According to vdW-DF3-opt1, ZnCu3O4 [Pm-3m] has a conventional cell volume of 74.63 Å³, a number of formula units Z of 1 and a volume per atom of 9.329 Å³.